Simulation summary

At the HSE06 with spin–orbit coupling level, CsAuSe3 (C2/c, #15) shows a undoped Seebeck coefficient (best conducting, 900 K) of -412 μV/K, a undoped Seebeck coefficient (second, 900 K) of -386 μV/K and a undoped Seebeck coefficient (third, 900 K) of 0 μV/K.

At the r2SCAN+rVV10, against HSE06's band edges level, a germanium-on-arsenic substitution (Ge_As) in Al5As3S3 (Pmc21, #26) shows a defect's acceptor level, above the valence-band top of 0.92 eV, a defect's deepest level, from the nearer band edge of 0.92 eV, a peak energy of the acceptor's emission of 1.99 eV and a defect's classical barrier to capture of 3.48 eV.